Simulation summary

Ti6CN5 (P2/m, No. 10) / GFN1-xTB (tight binding) / volume of the conventional unit cell (Z = 1) 111.8 Å³
CaIrGe2 (R-3m) / GGA-PBEsol / unit cell volume (hexagonal axes) 227.4 Å³ / number of formula units Z 3 / volume per atom 18.95 Å³
CsSeO4 (P-1, No. 2) / HISS / unit cell volume (Z = 2) 256.2 Å³
MnReRh4Al6 intermetallic (I4/mmm, No. 139) / rMS-RPBEl / unit cell volume (Z = 2) 324.9 Å³